Task: estimate the rSCAN result for ordered TaSe₀.₇₅S₁.₂₅ (R3m).
Answer: density of states within about 0.4 eV of the Fermi level 0.450 states/eV per atom

Task: estimate the HISS result for Pd₅PtGe₃ (Amm2).
Answer: density of states within about 0.4 eV of the Fermi level 0.165 states/eV per atom and energy of mixing from Pt2Ge and Pd2Ge in the P-62m structure -21.57 meV/atom

Q: What does LDA give for TaNb₂N₃ (P6̄2c)?
A: The density of states within about 0.4 eV of the Fermi level is 0.161 states/eV per atom and the energy of mixing from TaN and NbN in the P-62m structure is -8.321 meV/atom.

Q: What does GGA-PBEsol give for CoSeS (Pmn2₁)?
A: The density of states within about 0.4 eV of the Fermi level is 0.725 states/eV per atom, the spin polarisation near the Fermi level is 1.16 % and the largest spin moment on one atom is 0.176 μB.

Q: What does r²SCAN give for Pb₅Si₈C (R3m) (in the Sn₅Si₈C lattice)?
A: The density of states within about 0.4 eV of the Fermi level is 0.262 states/eV per atom.

Q: What does HSE give for Bi substituting for Si in Hf3Si2 (P4/mbm) (1 in 12)?
A: The density of states within about 0.4 eV of the Fermi level is 0.469 states/eV per atom.

Task: estimate the HSE03 result for TaNb₂Co₆Ga₃ (Immm).
Answer: density of states within about 0.4 eV of the Fermi level 0.307 states/eV per atom, spin polarisation near the Fermi level -8.69 % and largest spin moment on one atom 1.403 μB

Q: What does r²SCAN give for a neutral Ba monovacancy (VBa) (13-fold site) in Ba₇Al₁₀ (R3̄m) (34-atom supercell)?
A: The density of states within about 0.4 eV of the Fermi level is 0.464 states/eV per atom.

Q: What does r²SCAN give for Pt₃Au₂ (C2/m)?
A: The density of states within about 0.4 eV of the Fermi level is 0.890 states/eV per atom.

Task: estimate the r²SCAN result for Pb substituting for Al (next to 8 Al and 6 Mo) in Mo4Al3 (I4/mmm) (1 in 15).
Answer: density of states within about 0.4 eV of the Fermi level 0.479 states/eV per atom

Task: estimate the GFN1-xTB (tight binding) result for a neutral Zr monovacancy (VZr) (site 1 of 3) in Zr₂S₃ (C2/m) (30-atom supercell).
Answer: density of states within about 0.4 eV of the Fermi level 2.105 states/eV per atom

Task: estimate the HSE result for TaVN₂ (P6̄).
Answer: density of states within about 0.4 eV of the Fermi level 0.136 states/eV per atom

Q: What does SCAN give for A15 V₃Pd (Pm3̄n)?
A: The density of states within about 0.4 eV of the Fermi level is 1.208 states/eV per atom.

Q: What does HSE give for Ti-site Mn (MnTi) in ZrTi₂TaGe₂ (P4mm) (on 1 of 8 sublattice sites) (remark: doubtful: the cells may be in different spin or electronic states, so their differences needn't come from the stated change)?
A: The density of states within about 0.4 eV of the Fermi level is 0.388 states/eV per atom.

Task: estimate the PBEsol+SOC result for U₂CuNiP₄ (P4̄m2) (superlattice, 1/1 stacking).
Answer: density of states within about 0.4 eV of the Fermi level 1.258 states/eV per atom, largest spin moment on one atom 1.222 μB and largest orbital moment on one atom, in size 1.492 μB

Task: estimate the HISS result for AuAg3In2 (P3m1).
Answer: density of states within about 0.4 eV of the Fermi level 0.264 states/eV per atom

Task: estimate the WC result for C15 TiCo2 (Fd-3m).
Answer: density of states within about 0.4 eV of the Fermi level 1.405 states/eV per atom

Q: What does OFR2 give for Ga-site Pb (PbGa) (next to 3 Pd, 2 Pt and 6 Ti) in Ti₂PtPdGa₂ (P6̄m2) (on 1 of 12 sublattice sites)?
A: The density of states within about 0.4 eV of the Fermi level is 0.682 states/eV per atom.

Task: estimate the MVS result for Zr₅Pb₃As (P6₃/mcm).
Answer: density of states within about 0.4 eV of the Fermi level 0.459 states/eV per atom

Q: What does r2SCAN+SOC give for Zr-site Hf (HfZr) in ZrTiN (Pmmn) (doped with 12.5% hafnium)?
A: The density of states within about 0.4 eV of the Fermi level is 0.656 states/eV per atom.

Task: estimate the AM05 result for Co-site Ir (IrCo) (12-fold site) in Co₄N (Pm3̄m) (on 1 of 32 sublattice sites).
Answer: density of states within about 0.4 eV of the Fermi level 1.249 states/eV per atom, spin polarisation near the Fermi level -71.12 %, net spin moment of the cell 49.74 μB and largest spin moment on one atom 1.937 μB

Task: estimate the HISS result for AuAg₂ (C2/m).
Answer: density of states within about 0.4 eV of the Fermi level 0.212 states/eV per atom

Q: What does LDA give for W₂O₂Cl₃F₃ (Pm)?
A: The density of states within about 0.4 eV of the Fermi level is 0.618 states/eV per atom.

Task: estimate the GGA-PBEsol result for Fe substituting for Sn in NiAs-type SnCu (P63/mmc) (1 in 16).
Answer: density of states within about 0.4 eV of the Fermi level 0.396 states/eV per atom, spin polarisation near the Fermi level -20.17 %, net spin moment of the cell 3.241 μB and largest spin moment on one atom 3.103 μB